Y2MgAu3Zn4 (P-4m2) by r2SCAN → calculated SOC-corrected band gap 0.00 eV
rhombohedral barium scandium oxide (Ba₃Sc₄O₉) (R3̄m, no. 166), scandium-on-barium antisite (ScBa), site 6c at 0 0 0.42, in the growth that favours it most by r²SCAN with HSE06 band edges → formation energy at the VBM for charge state +1 -2.48 eV, formation energy at the VBM for charge state 0 1.51 eV, formation energy at the VBM for charge state -1 6.10 eV
monoclinic cerium yttrium sulfide (CeY₃S₆) (P2₁/m, no. 11) by r²SCAN shifted to the HSE06 gap → refractive index at 589 nm in a direction 42° from the a axis 2.46, refractive index at 589 nm in a direction 48° from the a axis 2.47, refractive index for 589 nm light polarised at an angle of 45° to the b-axis 2.49
rhombohedral U₄CeCN₄ (R3̄m, no. 166) by r2SCAN → density of states at the Fermi level 0.91 per eV per atom
tetragonal calcium iron cobalt silicide (CaFeCoSi₂) (I4̄m2, no. 119) by r2SCAN (remark: metallic, and in good metals electrons carry most of the heat) → B/G 1.40, P-wave velocity VP 6.61 km s⁻¹, transverse speed of sound 4.00 km s⁻¹, average elastic wave velocity vm 4.42 km s⁻¹, TD 532 K, minimal lattice thermal conductivity (k_min) 1.3 W m⁻¹ K⁻¹
orthorhombic hafnium tungsten oxide (HfW₂O₆) (Pbcn, no. 60) by r2SCAN → mean atomic volume 11 Å3/atom
monoclinic RhSbAs (P2₁/c, no. 14), phosphorus on the arsenic site (PAs), in the growth that favours it most by r²SCAN with HSE06 band edges → formation energy ΔEf with the Fermi level at the center of the bandgap 0.09 eV
monoclinic tantalum tungsten selenide (TaWSe₄) (Pm, no. 6) by r²SCAN+rVV10 → E_f -0.8 eV per atom
monoclinic strontium yttrium aluminum oxide (Sr₆Y₂Al₄O₁₅) (C2, no. 5), magnesium on the aluminum site (MgAl), site 4c at 0.19 0.05 0.76 by r²SCAN with HSE06 band edges → (0/-1) level relative to the valence band maximum 1.33 eV, (0/-1) level's depth below the conduction band minimum 4.39 eV
antiperovskite BiMg₃N, tellurium on the bismuth site (TeBi) by HSE06 → (+1/0) level relative to the valence band maximum 1.26 eV, (+1/0) level's depth below the conduction band minimum 0.00 eV
orthorhombic iron nickel boride (FeNi₃B₂) (Fmm2, no. 42) by r2SCAN → density of states at the Fermi level 0.60 per eV per atom
cubic intermetallic RhCd₄ (Im3̄m, no. 229) by r2SCAN → density 7.71 g/cm3, energy relative to the most stable decomposition products 54 meV/atom, cohesion energy 2.05 eV per atom, DOS at the Fermi level 0.48 per eV per atom
α-Tb₂S₃ by r2SCAN → compression modulus 86 GPa
InCr(BO3)2 (R-3), at 300 K by r²SCAN+U → 100 × F_cubic/F_harmonic at classical thermal displacements 12, 100 × τ_4ph⁻¹/τ_total⁻¹ for heat-carrying modes 3, percentage contribution of tunneling to thermal conductivity 1
tetragonal PH₄Br (P4/nmm, no. 129), (102) face by r²SCAN+rVV10 → E_surf 0.4 J/m2
Sb(0001)/β-NaFeO2-type MgSiN₂(010) by r²SCAN+rVV10 (remark: this method failed its lab check) → W_sep 0.45 J/m2, min(W_sep, 2γ_metal) 0.45 J/m2, wetting angle 60 °
orthorhombic magnesium platinum silicide (MgPtSi) (Pnma, no. 62) by r2SCAN → E_f -0.8 eV per atom
triclinic C₁₆H₂₀CuMo₆N₆O₂₂ (P1̄, no. 2) by r²SCAN+rVV10 → average Cu Bader charge 1.32 e, average Mo Bader charge 2.78 e, average C Bader charge 0.25 e, average O Bader charge -1.03 e, average N Bader charge -0.97 e, average H Bader charge 0.32 e
triclinic C₈H₆I₄ (P1̄, no. 2), at 3 GPa by TASK → effective mass of electrons 2.17 m₀
tetragonal HfO₂(001)/rhombohedral BaGeF₆(101̄0) by r²SCAN+rVV10 with HSE06 band edges → valence band discontinuity ΔEv (positive if higher in HfO₂) 2.84 eV, conduction band discontinuity ΔEc (positive if higher in HfO₂) 0.586 eV
tetragonal intermetallic Ba₂Ag₅Ga₃ (P4̄m2, no. 115) by r2SCAN (remark: metallic, and in good metals electrons carry most of the heat) → B/G 3.02, P-wave velocity VP 3.31 km s⁻¹, transverse speed of sound 1.58 km s⁻¹, average elastic wave velocity vm 1.78 km s⁻¹, TD 185 K, minimal lattice thermal conductivity (k_min) 0.44 W m⁻¹ K⁻¹
FeAu7 (I4/mmm) by HSE12s → DOS near EF (about ±0.4 eV) 0.269 states/eV per atom, largest on-site spin moment 3.840 Bohr magnetons
rhombohedral intermetallic TcCo₂Ga₄ (R3̄m, no. 166) by r2SCAN (remark: the magnetic order is undecided) → magnetization M 0.0 μB per atom
tetragonal BSi₂As (I4̄2d, no. 122), +1.5% biaxial strain in the (001) plane, other dimensions held by r2SCAN → lowest zone-center optical phonon frequency (negative if imaginary) 159.0 1/cm